First-principles data

monoclinic Zn3Ta2O8 [C2/c]
functional: HSE06
total magnetic moment per formula unit: 0.00 μB

tetragonal La2TiIr4P3 [P-4m2]
functional: r2SCAN
net moment per formula unit: 0.00 μB

monoclinic HgZn2S3 [Cc]
functional: r²SCAN+rVV10
total magnetization per formula unit: 0.00 μ_B

orthorhombic MnCoPdNi [Pmmm]
functional: r2SCAN
remark: another spin order may be lower
total spin moment per formula unit: 6.77 μB

tetragonal Mg4Zn3O7 [I4/mmm]
functional: r2SCAN
net moment: 0.00 μB/formula unit

orthorhombic Sc6CoRu5 [Immm]
functional: r2SCAN
total spin moment per formula unit: 0.00 μB

monoclinic YbV(AsO4)2 [C2/m]
functional: r²SCAN+U
magnetic moment: 1.00 μB/formula unit

Mn2Be3B2 [Cmmm]
functional: r2SCAN
total magnetization: 0.00 μB per formula unit

tetragonal Mn3Ru [P4/mmm]
functional: r2SCAN
total magnetic moment per formula unit: 4.11 μB

Mg2MnCl6 [C2/m]
functional: HISS
remark: another spin order may be lower
net moment: 5.00 μB/formula unit

cubic Ba2BiScO6 [Fm-3m]
functional: r2SCAN
magnetic moment: 0.00 μB/formula unit

orthorhombic Fe4O5 [Cmcm]
functional: revTPSS
total magnetic moment: 4.23 μB per formula unit